{"compound": "ordered Cd0.125Zn0.875Se", "space_group": "F-43m", "method": "a search for surface states (r2SCAN)", "computed band gap narrowing due to unoccupied surface states [eV]": 0.00, "computed in-gap extent of occupied surface states above the bulk VBM [eV]": 0.01, "computed total in-gap energy width of surface states [eV]": 0.01}
{"compound": "CuTaO3", "space_group": "Cmcm", "method": "a search for surface states (r2SCAN)", "remark": "a learned potential puts a cut that couldn't be used 0.23 J/m² lower; the crystal distorts in a learned potential", "computed band gap narrowing due to unoccupied surface states [eV]": 0.00, "computed in-gap extent of occupied surface states above the bulk VBM [eV]": 0.00, "computed total in-gap energy width of surface states [eV]": 0.00}